Computed values

1. orthorhombic YScAl2N4 (Pmmm): PBEsol unit-cell volume 87.27 Å³, number of atoms in the cell 8, volume per atom 10.91 Å³
2. K2SnBrI3 (I4mm): PBEsol cell volume 642.7 Å³, number of formula units Z 2
3. cubic Co3IrO6 (Ia-3): r2SCAN cell volume V 804.8 Å³, number of formula units Z 8, volume per atom 10.06 Å³
4. MgZn6Se5Te2 (R3m): r2SCAN volume of the unit cell (hexagonal axes) 1046 Å³, number of formula units Z 3, volume per atom 24.90 Å³
5. orthorhombic CsCuCl3 (C2221): MACE-MPA-0 (machine-learned potential) unit cell volume 1204 Å³, number of atoms in the cell 40
6. LaCu3Si2 (C2/m): r2SCAN cell volume V 392.4 Å³, number of formula units Z 4, volume per atom 16.35 Å³
7. rhombohedral HgGa4As4S (R3m): r2SCAN unit cell volume (hexagonal axes, Z = 3) 699.3 Å³, volume per atom 23.31 Å³
8. hexagonal NbWS4 (P-6m2): rev-vdW-DF2 unit cell volume 111.4 Å³, number of atoms in the cell 6
9. cubic SrAlO3 (Pm-3m): HSE06 volume of the conventional unit cell 54.56 Å³, number of atoms in the cell 5
10. cubic Be4FeSn (F-43m): PET-OMat-S (machine-learned potential) conventional cell volume (24 atoms) 241.7 Å³, volume per atom 10.07 Å³
11. TlPr23As8O48 (P1): r2SCAN volume of the unit cell (Z = 1) 1277 Å³
12. Ag: PBE unit-cell volume 71.44 Å³, number of atoms in the cell 4, volume per atom 17.86 Å³
13. SrCoAl6 (P4/mmm): r2SCAN volume of the unit cell 151.3 Å³, number of formula units Z 1
14. orthorhombic Fe5CoGa2 (Amm2): r2SCAN cell volume V 193.8 Å³, number of formula units Z 2
15. Y3RuAl3Si2 (P-62m): r2SCAN volume of the unit cell (Z = 1) 174.8 Å³, volume per atom 19.42 Å³
16. La3SiO2N3 (Fmm2): r2SCAN unit cell volume (72 atoms) 1030 Å³
17. cubic VCu3 (Fm-3m): r2SCAN unit cell volume 190.4 Å³, number of formula units Z 4, volume per atom 11.90 Å³
18. Ru2As3N (Pm): PET-MAD-S 1.6 (machine-learned potential) conventional cell volume (6 atoms) 88.56 Å³, volume per atom 14.76 Å³
19. monoclinic CaCd2AsP (P2/m): HSEsol volume of the unit cell 226.3 Å³, number of atoms in the cell 10, volume per atom 22.63 Å³
20. trigonal CoCu2In3 (P-3m1): PBEsol volume of the unit cell 93.96 Å³, number of atoms in the cell 6
21. SrRh2GeP (I4mm): PET-OMAD-S (machine-learned potential) volume of the unit cell (Z = 2) 177.2 Å³
22. tetragonal MgCu2SiS4 (I-42m): PBEsol+U unit cell volume (Z = 2) 298.8 Å³
23. monoclinic Ge2BiSbTe5 (Cm): PBEsol cell volume V (Z = 2) 551.5 Å³, volume per atom 30.64 Å³
24. α-PbO2-type SnO2 (Pbcn): r2SCAN volume of the conventional unit cell (Z = 4) 142.4 Å³
25. hexagonal Ti2CSb (P63/mmc): r2SCAN volume of the conventional unit cell (Z = 2) 119.4 Å³, volume per atom 14.92 Å³
26. ZrPtGa (P-62c): r2SCAN unit-cell volume (18 atoms) 315.9 Å³
27. monoclinic HfO2 (P21/c): PBEsol unit-cell volume 135.4 Å³, number of formula units Z 4
28. orthorhombic Bi2SiS4 (Ccce): r2SCAN+rVV10 unit-cell volume 682.9 Å³, number of formula units Z 4, volume per atom 24.39 Å³
29. ZnGa2SiO6 (P-3m1): PBEsol+U+D3(BJ) unit cell volume 104.6 Å³, number of atoms in the cell 10
30. rhombohedral CaCdIn(OH)S3 (R3m): HSE06+D3 cell volume V (hexagonal axes, 24 atoms) 419.3 Å³
31. SrRu2H6 (Pnma): HSE06 conventional cell volume 315.0 Å³, number of atoms in the cell 36
32. trigonal Ba2AlTaO6 (P-3m1): HSE06 cell volume 391.8 Å³, number of atoms in the cell 30